DFT results

Crystal & Space group & Theory & Result \\
\hline
Ba2Cu2O5 & Pna21 & r2SCAN & theoretical least direct gap slope with log volume -1.30 eV; hydrostatic bulk modulus 37.4 GPa \\
Cs2Zn3S4 & Ibam & r²SCAN+rVV10 & theoretical least direct gap slope with log volume -3.81 eV; hydrostatic bulk modulus 35.5 GPa \\
monoclinic CuMn$_{4}$O$_{8}$ & C2/m & r²SCAN+U & theoretical least direct gap slope with log volume 4.20 eV; log moment slope with log volume 0.20; hydrostatic bulk modulus 60.9 GPa \\